r²SCAN+rVV10 predicts that monoclinic K3Ce2USe6 in C2/m, monoclinic has a μ_0M_s of 0.16 T.